Computed values

Calculations on Ag4Pd5 (space group C2/m) with PBEsol yield a unit cell volume (18 atoms) of 277.2 Å³.